Calculated properties

When 1212-type TlSr2YCu2O7 is calculated with r²SCAN+U, the number of electrons in occupied 3d states per Cu atom is 9.2, the mean energy of the filled copper 3d states measured from the valence band edge is -3.86 eV, the number of electrons in occupied 2p states per O atom is 5.1 and the mean energy of the filled oxygen 2p states measured from the valence band edge is -2.55 eV.
We ran r2SCAN on monoclinic ThTi2O6 [No. 15] (at a temperature of 300 K) and found that its single-grain lattice thermal conductivity κ_l (a axis, 100 nm grain) is 2.6 W m⁻¹ K⁻¹, its κ_L ∥ b (within one 100 nm grain) is 3.0 W m⁻¹ K⁻¹ and its lattice thermal conductivity along the c axis within a single 100 nm grain is 4.0 W m⁻¹ K⁻¹.
We ran r2SCAN on MnVWTe6 [P3m1] (remark: the magnetic order is undecided) and found that its maximum on-site magnetic moment is 3.48 μ_B, its μ_0M_s is 0.20 T, its magnitude of the spin polarization at the Fermi level is 75 % and its ferromagnetic stabilization energy relative to the lowest competing magnetic order is 0.0 meV per magnetic atom.
We ran r2SCAN on tetragonal Li3AuGa2 [No. 141] and found that its gold 5d density of states at the Fermi energy per eV per gold atom is 0.092, its gallium 4s density of states at the Fermi energy per eV per gallium atom is 0.045 and its gallium 4p density of states at the Fermi energy per eV per gallium atom is 0.52.